Cu1 I2 Li1 in #122 by PBEsol, on the structure from r2SCAN => electronic part of the relative permittivity from the PBEsol functional 4.5